DFT results

| compound | space group | method | result |
|---|---|---|---|
| Lu2HfO5 | Cmcm | DFT-r2SCAN | unit cell volume 474.1 Å³; number of formula units Z 4 |
| Ga<sub>3</sub>AlNAs<sub>3</sub> | Pm, #6 | HISS | unit-cell volume 151.1 Å³; number of atoms in the cell 8 |
| Au2InSn3 | Ibam | DFT-r2SCAN | volume of the conventional unit cell 622.3 Å³; number of formula units Z 4 |
| SiAsH | R3m | r²SCAN+rVV10 | unit-cell volume (hexagonal axes) 174.7 Å³; number of atoms in the cell 9; volume per atom 19.41 Å³ |
| CaCd<sub>2</sub>P<sub>2</sub> | P-3m1, #164 | MACE-MPA-0 (machine-learned potential) | unit cell volume (5 atoms) 115.0 Å³ |
| Pb<sub>4</sub>Sc<sub>16</sub>O<sub>19</sub>F<sub>18</sub> | C2, #5 | HSE06+D3 | cell volume (Z = 2) 1393 Å³; volume per atom 12.22 Å³ |
| Bi<sub>2</sub>O<sub>3</sub> | C2, #5 | DFT-HSE06 | conventional cell volume 1134 Å³; number of formula units Z 12 |
| BaAl<sub>2</sub>O(BO<sub>3</sub>)<sub>2</sub> | Cmcm, #63 | DFT-r2SCAN | unit-cell volume (48 atoms) 650.4 Å³ |
| Co<sub>4</sub>Cu<sub>5</sub> | I4/mmm, #139 | EAM (force field) | volume of the unit cell (Z = 2) 206.6 Å³ |
| CuAu-ordered InGaP<sub>2</sub> | P-4m2, #115 | rSCAN | unit cell volume 91.38 Å³; number of formula units Z 1; volume per atom 22.84 Å³ |
| Y3BiO6 | P-1 | DFT-r2SCAN | conventional cell volume 314.2 Å³; number of formula units Z 2 |
| ThSi2 | P6/mmm | DFT-PBE | conventional cell volume 61.44 Å³; number of formula units Z 1; volume per atom 20.48 Å³ |
| post-perovskite CaPtO<sub>3</sub> | - | r²SCAN+rVV10 | conventional cell volume (20 atoms) 226.0 Å³ |
| C49 HfSi<sub>2</sub> | - | vdW-DF | unit cell volume (12 atoms) 205.8 Å³ |
| Au<sub>3</sub>In<sub>2</sub>Ag | C2/m, #12 | DFT-PBEsol | volume of the unit cell (12 atoms) 227.6 Å³ |
| GeTi<sub>2</sub>SnO<sub>8</sub> | R3m, #160 | DFT-PBEsol | unit cell volume (hexagonal axes, 36 atoms) 881.2 Å³ |